DFT-r2SCAN run on monoclinic Ta₃AlO₉ in C2/c, monoclinic finished: calculated band gap = 3.9 eV
DFT-HSE06 run on monoclinic WKRbS₄ in P2₁/m, monoclinic finished: calculated band gap = 2.8 eV
DFT-HSE06 run on NaLiCO3 in P-62m finished: calculated band gap = 6.3 eV
r2SCAN+D3(BJ) run on delta-VPO₅, uniaxial strain ∥ [001]: +1% finished: calculated band gap = 2.1 eV
DFT-r2SCAN run on orthorhombic Co₇Ti₂ in Fmmm, orthorhombic (remark: doubtful) finished: calculated band gap = 0.0 eV
DD-r2SCANH with spin-orbit coupling run on tetragonal GaCd₂CuTe₄ in I4̄, tetragonal finished: calculated band gap = 1.1 eV
r2SCAN+rVV10 run on MgZr5N6 in C2/m finished: calculated band gap = 0.0 eV
DFT-HSE06 run on orthorhombic ordered RbBr₀.₂₅Cl₀.₇₅ in Cmmm, orthorhombic finished: calculated band gap = 5.9 eV